Crystal & Space group & Theory & Result \\
\hline
Al2CrO5 & C2/c & r2SCAN+U & energy above the convex hull 50 meV/atom; ρ 4.25 g/cm³ \\
Cs2AgCeBr6 & Fm-3m & r2SCAN+U & B_0 23 GPa \\
intermetallic YTaIr & Imma & DFT-r2SCAN & shear modulus 69.7 GPa; Young's modulus 184 GPa; transverse contraction ratio 0.32; ρ 13 g/cm³; incompressibility K 168 GPa; universal anisotropy 0.33 \\
Hf₇SiO₁₆ & P1 & DFT-r2SCAN & energy above the convex hull 96 meV/atom; E_coh 7.56 eV atom⁻¹; ρ 9.46 g/cm³; ΔE_f with SOC -3.614 eV atom⁻¹; cohesive energy with SOC 7.46 eV atom⁻¹ \\
La2Ni4InGa & P-3m1 & DFT-r2SCAN & first-neighbor distance r(Ni–Ga) 2.52 Å; first-neighbor distance r(Ni–In) 2.54 Å; first-neighbor distance r(La–Ni) 2.71 Å \\
scandium nickel hydride (ScNi₃H) & Pm3̄m & DFT-r2SCAN & shear modulus 78 GPa; Young's modulus 202 GPa \\
C₂₂H₁₃F & P2₁ & r2SCAN+rVV10 shifted to the HSE06 gap & zero-frequency electronic refractive index 2.03; high-frequency dielectric constant 4.11; n(589 nm) 2.18; birefringence in the long-wavelength limit 0.402; Δn at 589 nm 0.488; Abbe no. 7.9 \\
La₂NF & R3̄m & DFT-r2SCAN & bare conduction-electron plasma energy E_p 4.21 eV; minimum principal-axis bare plasma energy ħω_p,min 2.63 eV; lowest plasmon excitation energy 2.68 eV; width of the transparency window above the plasmon 0.00 eV; −Re(ε)/Im(ε) at a wavelength of 633 nm 1.4; solar absorptance at zero transmittance 38 % \\
Ta₄SiTe₄ & Pbam & DFT-r2SCAN & ρ 8.35 g/cm³; decomposition energy (negative if stable) -101 meV/atom; E_coh 5.66 eV atom⁻¹; DOS at the Fermi level 0.05 per eV per atom \\
PN2H & P212121 & DFT-r2SCAN & hole effective mass along the c axis 0.91 m0; hole effective mass along the a axis 2.0 m0; hole effective mass along b 2.0 m0 \\
intermetallic Ca₃Au₉Sn₂ & Immm & DFT-r2SCAN & per-atom electron population of the occupied Au(5d) states 9.8; mean energy of the filled gold 5d states measured from the Fermi level -4.60 eV; per-atom electron population of the occupied Sn(5s) states 1.7; mean energy of the filled tin 5s states measured from the Fermi level -7.42 eV; per-atom electron population of the occupied Sn(5p) states 3.0; mean energy of the filled tin 5p states measured from the Fermi level -3.67 eV \\
scandium ruthenium silicide (Sc₂Ru₃Si) & P6₃/mmc & DFT-r2SCAN & first-neighbor distance r(Ru–Si) 2.51 Å; first-neighbor distance r(Sc–Ru) 2.88 Å \\